Calculated properties

formula & symmetry & system & functional & result \\
\hline
BaSb$_2$Sr$_2$ & P$\bar{3}$m1, #164 & - & a calculation of masses (PBEsol's bands fitted to HSE06's, with spin-orbit coupling) & assured HSE06 complexity factor for holes 1.7; assured m*$_{DOS}$,h (HSE06) 1.02 m0 \\
AlAsCuI & Pmm2, #25 & carriers: holes & a calculation of masses (PBEsol's bands fitted to HSE06's, with spin-orbit coupling) & assured HSE06 complexity factor for holes 3.3; HSE06 minimum direct VB1–VB2 splitting near the VBM 0.16 eV \\